Crystal; Symmetry; Case; measured; Functional; Work function [eV]
SrNi2B2C; I4/mmm, No. 139; (112) facet, without spin polarization; -; r²SCAN; 3.51
TaNbAsP; Imm2, No. 44; (010) facet, thickness t = 5.1 Å; -; r²SCAN; 4.53
AcRhSi; P213, No. 198; (100) facet; -; r²SCAN; 3.18
Ta3Cu; Pm-3m, No. 221; (111) facet, thickness t = 9.3 Å; -; GGA-PBE; 4.64
NiHg; Pm-3m, No. 221; (110) facet, without spin polarization; -; GGA-PBE; 4.66
α-ThSi2-type lanthanum disilicide; -; (100) facet, thickness t = 8.5 Å; -; r2SCAN+SOC; 3.43
CoPdSi2; P21, No. 4; (100) facet, thickness t = 4.6 Å; -; r²SCAN; 4.75
Sn9P8S; I4/mmm, No. 139; (001) facet; -; GGA-PBEsol; 4.42
CaPtGe; Pnma, No. 62; (210) facet; -; r²SCAN; 3.42
rock-salt SnSe; Fm-3m; (110) surface, 10.5 Å film; SnSe (Pnma): work function = 3.9 eV; WC; 4.04
Pt2CdZn; P4/mmm, No. 123; (110) facet, thickness t = 4.1 Å; -; GGA-PBEsol; 4.80
ScAg2Al; Fm-3m, No. 225; (110) facet; -; GGA-PBE; 3.96
AcPt2Pb; Pmma, No. 51; (001) facet; -; r2SCAN+rVV10; 3.46
IrCoSi2; P21; (100) surface, 13.7 Å film; -; revPBE; 4.51
WPt; P4/mmm, No. 123; (110) facet; -; GGA-PBE; 4.67
indium sesquitelluride; -; two-dimensional structure, parallel-stacked bilayer, Te on top of In; -; LDA; 5.47